Computed values

compound, space group, theory, ρ_calc [g/cc], decomposition energy (negative if stable) [meV atom⁻¹], cohesive energy [eV atom⁻¹]
CdZn2Se3, Cc, r²SCAN+rVV10, 5.48, 7, 2.92